compound  symmetry  system  experimental value  theory  remark  result
RbBrI6  R-3m  -  -  PBEsol  -  c13 11.06 GPa; c33 19.61 GPa; c44 10.17 GPa; Poisson's ratio (Hill) 0.301; speed of sound (longitudinal, polycrystalline) 1.881 km/s; S-wave velocity of the polycrystalline material 1.004 km/s
KNa2UF6  R3  -  -  r²SCAN+U  -  distance to the convex hull 81 meV per atom; volumetric mass density 4.48 g/cc
Na3Rh3SnO8  R-3m  -  -  r²SCAN  -  VB1–VB2 splitting 0.13 eV
ZrNi4Ga  F-43m  neutral zirconium antisite on the nickel site, 24-atom supercell, elemental reference states  -  HSE06  doubtful: it includes the strain energy of another functional's geometry  defect formation energy 0.8 eV
MoB (001) [I4_1/amd]/InAs (100) [F-43m]  -  -  -  r²SCAN+rVV10 with HSE06 band edges  this method failed a lab check: a barrier's change between two metals on one substrate  Schottky barrier height for electrons -0.242 eV; Schottky barrier height for holes 0.532 eV
In2Ga2NSb3  P3m1  on the lattice of In2Al2NSb3  -  PET-OMAD-S (machine-learned potential)  -  lowest zone-center optical phonon frequency (negative if imaginary) 27.08 1/cm
Sr2Ni4Ga3Si  P-4m2  -  -  r²SCAN  -  zz component of the Sr electric-field-gradient tensor in its principal axis system 0.04 ×10²¹ V/m²; EFG asymmetry parameter η at the Sr site 0.00; unsigned quadrupole coupling constant (QCC) of Sr 0.314 MHz; highest zero-field quadrupole resonance frequency of the Sr nuclei 0.052 MHz; zz component of the Si electric-field-gradient tensor in its principal axis system -2.39 ×10²¹ V/m²; EFG asymmetry parameter η at the Si site 0.00
AuCu3-type HoGa3  -  -  -  r²SCAN  -  Ho-5d N(EF) per eV per Ho atom 0.44; Ga-4s N(EF) per eV per Ga atom 0.12; Ga-4p N(EF) per eV per Ga atom 0.27
YScPdAg  F-43m  -  -  r²SCAN  -  unscreened plasma energy of the conduction electrons 5.50 eV; lowest plasmon energy 11.60 eV; plasmonic FOM (−Re ε/Im ε) at 633 nm 0.55; solar absorptivity of the opaque material 39 %; daylight transmittance of a 10 nm film 52 %; mean imaginary dielectric constant ε₂ due to interband transitions at wavelengths of 800 to 2500 nm 14
Ca3LaRhO6  R-3c  -  -  r²SCAN  -  shear modulus of elasticity 39.6 GPa; modulus of elasticity 107 GPa; ν 0.35; volumetric mass density 5.22 g/cc; bulk modulus −V(∂P/∂V) 117 GPa; universal elastic anisotropy index 1.3
Fe5Co2  I4/mmm  -  -  r²SCAN with spin–orbit coupling  -  spin magnetisation 2.49 T
LiCuF2  R-3m  -  -  PBEsol  -  lowest zone-center optical phonon frequency (negative if imaginary) 143.0 1/cm; mean phonon thermal conductivity κph at a temperature of 300 K 8.175 W/mK; lattice thermal conductivity perpendicular to the c axis at 300 K 5.650 W/mK; c-axis lattice thermal conductivity at 300 K 13.22 W/mK; isotopically pure lattice thermal conductivity κ_pure at 300 K, averaged over x, y and z 8.210 W/mK
TlAgPuS3  Cmcm  -  -  r²SCAN  -  mean atoms-in-molecules (AIM) basin volume for Tl 30.1 Å^3; mean atoms-in-molecules (AIM) basin volume for Ag 19.2 Å^3; mean atoms-in-molecules (AIM) basin volume for Pu 18.8 Å^3; mean atoms-in-molecules (AIM) basin volume for S 27.2 Å^3
CaCu2O3  Pmmn  -  -  r²SCAN  -  constant-volume specific heat (Cv, 298 K) 0.567 J g⁻¹ K⁻¹
La2Pd3AlGe4  P-4m2  -  -  r²SCAN  -  cell volume per atom 20 Å³ per atom
CaAgP  P-62m  Er on Ca's site  -  r²SCAN with HSE06 band edges  4f levels left out  donor level (1+/0) above Ev 0.15 eV; donor level (1+/0) below Ec 0.01 eV
Sc3In3HfSe8  R-3m  -  -  r²SCAN+rVV10  -  first moment of the normalized phonon density of states 130 1/cm; ΘD from the first moment of the phonon DOS 248 K; largest gap in the phonon spectrum 0 1/cm; ZPVE 24.1 meV per atom; constant-volume specific heat (Cv, 298 K) 0.279 J g⁻¹ K⁻¹
Ba2MgIn3  Fmmm  -  -  r²SCAN  -  zz component of the Mg electric-field-gradient tensor in its principal axis system 2.62 ×10²¹ V/m²; EFG asymmetry parameter η at the Mg site 0.09; unsigned quadrupole coupling constant (QCC) of Mg 12.6 MHz; highest zero-field quadrupole resonance frequency of the Mg nuclei 3.78 MHz
Ba2TeSe4  P2_1/m  -  -  r²SCAN+rVV10  -  electron effective mass along b 0.26 m₀; electron effective mass at 2° from [101] 0.55 m₀; electron effective mass at 16° from [10−1] 1.3 m₀
hexagonal TaSi2  -  -  formation enthalpy = -119.2 kJ/mol, or -0.4118 eV/atom (298 K)  HSE06  -  formation enthalpy -0.5 eV atom⁻¹
CuZn2AlS4  I-42m  electrons  -  HSE06 with spin–orbit coupling  -  Seebeck coefficient at 900 K and a carrier concentration of 1e+18 cm⁻³ -449 uV/K; Seebeck coefficient at 900 K and a carrier concentration of 1e+19 cm⁻³ -256 uV/K; Seebeck coefficient at 900 K and a carrier concentration of 1e+20 cm⁻³ -107 uV/K
NaHg3F8  Pm-3m  -  -  r²SCAN  -  minimum Hg–F interatomic distance 2.36 Å; minimum Na–F interatomic distance 2.39 Å
Fe14RhIr  P4/mmm  -  -  r²SCAN with spin–orbit coupling  -  magnetocrystalline anisotropy coefficient -1.27 MJ/m³; MAE -0.11 meV per magnetic atom; spin magnetisation 2.39 T
HfTiSi  P-62m  -  -  mBEEF  -  DOS near EF (about ±0.2 eV) 0.521 states/eV per atom
PuICl  P3m1  -  -  r²SCAN+rVV10  -  mean atoms-in-molecules (AIM) basin volume for Pu 23.8 Å^3; mean atoms-in-molecules (AIM) basin volume for I 43.5 Å^3; mean atoms-in-molecules (AIM) basin volume for Cl 31.1 Å^3
CoMn3Ni4  P4/mmm  +2.4% uniaxial deformation along [110]  -  PBEsol+DMFT  not the ground state  largest long-lived d-shell local moment in the paramagnetic state 2.426 Bohr magnetons; largest instantaneous d-shell moment m_inst 2.940 Bohr magnetons
Ba2SrCa3Te6  C2/m  -  -  r²SCAN+rVV10  -  Pugh's ductility index (B/G) 1.65; longitudinal speed of sound 3.77 km/s; speed of sound (transverse waves) 2.18 km/s; average sound velocity 2.42 km/s; Debye temperature θD 218 K; minimum lattice thermal conductivity 0.41 W/mK
C5H9LuN2O8  C2221  -  -  r²SCAN+rVV10 shifted to the HSE06 gap  -  long-wavelength refractive index 1.60; optical dielectric constant 2.57; real refractive index (589 nm) 1.62; long-wavelength refractive-index anisotropy 0.058; optical birefringence at 589 nm 0.059; Abbe's number 52
monoclinic Ga2O3  -  fluorine substituting for oxygen neighboring magnesium substituting for gallium  -  r²SCAN  -  donor level (1+/0) above Ev -0.08 eV
Gd2H2BrCl3  P3m1  -  -  HSE06  -  computed band gap 5.1 eV
SrCaIr4Ge4  Cmmm  -  -  vdW-DF-C09  -  DOS near EF (about ±0.2 eV) 0.276 states/eV per atom
Mg2PtSn2  P-1  -  -  r²SCAN  -  formation enthalpy -0.4 eV atom⁻¹